{"compound": "Na2PbNpBr8", "space_group": "P2/m", "method": "r2SCAN+U", "distance to the convex hull [meV atom⁻¹]": 29, "mass per unit volume [g/cm³]": 4.51}
{"compound": "CeMoBO6", "space_group": "P2_1/c", "method": "r2SCAN+U", "remark": "One compound that might be among its lowest competing phases, CeMo16O44 (space group R-3, with 61 atoms in its primitive cell), went uncalculated, so the energy above the hull may be too low", "distance to the convex hull [meV atom⁻¹]": 5}
{"compound": "K2NaScAs2", "space_group": "Ibam", "method": "r2SCAN+rVV10", "distance to the convex hull [meV atom⁻¹]": 0.0, "cohesive energy E_c [eV atom⁻¹]": 3.15, "mass per unit volume [g/cm³]": 2.83}
{"compound": "PdSi64", "space_group": "R-3m", "method": "r²SCAN", "distance to the convex hull [meV atom⁻¹]": 29, "cohesive energy E_c [eV atom⁻¹]": 4.65, "mass per unit volume [g/cm³]": 2.42}
{"compound": "Y6Cu11O24", "space_group": "P-1", "method": "r²SCAN", "distance to the convex hull [meV atom⁻¹]": 28, "cohesive energy E_c [eV atom⁻¹]": 5.20, "mass per unit volume [g/cm³]": 5.92}
{"compound": "CoWO3F2", "space_group": "Cmcm", "method": "r2SCAN+U", "distance to the convex hull [meV atom⁻¹]": 17, "mass per unit volume [g/cm³]": 6.15}
{"compound": "CuZn2SeO6", "space_group": "C2/c", "method": "r2SCAN+U", "distance to the convex hull [meV atom⁻¹]": 63, "mass per unit volume [g/cm³]": 5.77}
{"compound": "MgScInTe3", "space_group": "Cmcm", "method": "r2SCAN+rVV10", "distance to the convex hull [meV atom⁻¹]": 79, "cohesive energy E_c [eV atom⁻¹]": 3.64, "mass per unit volume [g/cm³]": 5.22, "energy of formation including the spin-orbit interaction [eV atom⁻¹]": -0.928}
{"compound": "CaB4Se7", "space_group": "Pmn2_1", "method": "r²SCAN", "distance to the convex hull [meV atom⁻¹]": 83, "cohesive energy E_c [eV atom⁻¹]": 4.19, "mass per unit volume [g/cm³]": 4.58}
{"compound": "Sr2SiTe2Se2", "space_group": "P2_1/m", "method": "r2SCAN+rVV10", "distance to the convex hull [meV atom⁻¹]": 0.0, "cohesive energy E_c [eV atom⁻¹]": 4.15, "mass per unit volume [g/cm³]": 4.84, "energy of formation including the spin-orbit interaction [eV atom⁻¹]": -1.411}
{"compound": "Ga10Si2O19", "space_group": "Cmc2_1", "method": "r²SCAN", "distance to the convex hull [meV atom⁻¹]": 84, "cohesive energy E_c [eV atom⁻¹]": 5.14, "mass per unit volume [g/cm³]": 4.80}
{"compound": "Li2PbPuS4", "space_group": "P2/m", "method": "r²SCAN", "distance to the convex hull [meV atom⁻¹]": 42, "cohesive energy E_c [eV atom⁻¹]": 4.01, "mass per unit volume [g/cm³]": 5.64, "energy of formation including the spin-orbit interaction [eV atom⁻¹]": -1.340}
{"compound": "RbCaH2F", "space_group": "P4/mmm", "method": "r²SCAN", "distance to the convex hull [meV atom⁻¹]": 7, "cohesive energy E_c [eV atom⁻¹]": 3.25, "mass per unit volume [g/cm³]": 2.70}
{"compound": "Tl3TiCl6", "space_group": "P2_1/c", "method": "r2SCAN+U+rVV10", "distance to the convex hull [meV atom⁻¹]": 9, "mass per unit volume [g/cm³]": 5.11, "energy of formation including the spin-orbit interaction [eV atom⁻¹]": -1.415}
{"compound": "Rb3SrCd2Br9", "space_group": "P-3m1", "method": "r2SCAN+rVV10", "distance to the convex hull [meV atom⁻¹]": 68, "cohesive energy E_c [eV atom⁻¹]": 3.03, "mass per unit volume [g/cm³]": 4.05}
{"compound": "C6H15SSb", "space_group": "P31c", "method": "r2SCAN+rVV10", "distance to the convex hull [meV atom⁻¹]": 109, "cohesive energy E_c [eV atom⁻¹]": 3.91, "mass per unit volume [g/cm³]": 1.79, "energy of formation including the spin-orbit interaction [eV atom⁻¹]": -0.124}
{"compound": "C14H12CdN4O2S2", "space_group": "P-1", "method": "r2SCAN+rVV10", "distance to the convex hull [meV atom⁻¹]": 262, "cohesive energy E_c [eV atom⁻¹]": 4.91, "mass per unit volume [g/cm³]": 1.87}
{"compound": "Na3Ce2AgSe6", "space_group": "C2/m", "method": "r2SCAN+rVV10", "distance to the convex hull [meV atom⁻¹]": 25, "cohesive energy E_c [eV atom⁻¹]": 4.10, "mass per unit volume [g/cm³]": 5.09}
{"compound": "CsKSnI4", "space_group": "I4mm", "method": "r2SCAN+rVV10", "distance to the convex hull [meV atom⁻¹]": 75, "cohesive energy E_c [eV atom⁻¹]": 2.74, "mass per unit volume [g/cm³]": 3.87, "energy of formation including the spin-orbit interaction [eV atom⁻¹]": -1.157}
{"compound": "Cs2PtO2", "space_group": "I4/mmm", "method": "r2SCAN+rVV10", "distance to the convex hull [meV atom⁻¹]": 0.0, "cohesive energy E_c [eV atom⁻¹]": 3.87, "mass per unit volume [g/cm³]": 6.10, "energy of formation including the spin-orbit interaction [eV atom⁻¹]": -1.185}
{"compound": "RbLiBi2Se4", "space_group": "Cmcm", "method": "r2SCAN+rVV10", "distance to the convex hull [meV atom⁻¹]": 16, "cohesive energy E_c [eV atom⁻¹]": 3.15, "mass per unit volume [g/cm³]": 6.08, "energy of formation including the spin-orbit interaction [eV atom⁻¹]": -0.785}
{"compound": "Sn3I4Br2", "space_group": "P-3m1", "method": "r2SCAN+rVV10", "distance to the convex hull [meV atom⁻¹]": 27, "cohesive energy E_c [eV atom⁻¹]": 2.74, "mass per unit volume [g/cm³]": 4.91, "energy of formation including the spin-orbit interaction [eV atom⁻¹]": -0.589}
{"compound": "Mg3ZnO4", "space_group": "P4/mmm", "method": "r²SCAN", "distance to the convex hull [meV atom⁻¹]": 24, "cohesive energy E_c [eV atom⁻¹]": 4.86, "mass per unit volume [g/cm³]": 4.46}
{"compound": "Li3AgH4", "space_group": "Pmn2_1", "method": "r²SCAN", "distance to the convex hull [meV atom⁻¹]": 48, "cohesive energy E_c [eV atom⁻¹]": 2.42, "mass per unit volume [g/cm³]": 2.72}